At the DFT-r2SCAN level, AgTaO3 [R3c] shows an elastic constant (C11) of 294 GPa, an elastic constant (C12) of 115 GPa, an elastic constant (C13) of 138 GPa, an elastic constant (C33) of 275 GPa, an elastic constant (C44) of 66.8 GPa and an elastic constant (C14) of -16.8 GPa. At the HSE12s level, molybdenum triboride (MoB3) [R-3m] (+2.4% biaxial strain in (0001), no Poisson relaxation) shows a lowest optical phonon at the zone centre (negative if imaginary) of 248.8 cm⁻¹.